First-principles data

## LaGaBi₂ in #123
r2SCAN+rVV10 results
average QTAIM atomic volume of La: 23.3 Å³
average QTAIM atomic volume of Ga: 24.1 Å³
average QTAIM atomic volume of Bi: 32.5 Å³

## PbFCl-type barium hydride chloride (101)/orthorhombic V₂MoO₈(010) junction
r2SCAN+rVV10 results
ideal work of separation (W_sep): 0.65 J/m²
minimum atom–atom distance between film and substrate: 1.64 Å
interfacial dipole: -0.92 eV

## Ca₃VN₃ in #63, C(N), 8g site at (0.19, 0.62, 0.25)
r2SCAN with HSE06 band edges results
zero-phonon energy for electron capture at a centre of charge 0: 1.09 eV
Franck–Condon shift for electron capture at charge 0: 0.31 eV
average phonon energy ⟨ħω⟩ for electron trapping at a defect of charge 0: 60 meV
lower bound on the HR factor for electron capture at charge 0: 5.2
classical nonradiative multiphonon (NMP) barrier for electron capture in charge state 0: 0.48 eV
photoluminescence peak energy for radiative recombination of a conduction-band electron with the defect in charge state 0: 0.78 eV

## Y₃HfAs₄ in #65
r2SCAN results
shear modulus: 65 GPa
tensile modulus: 158 GPa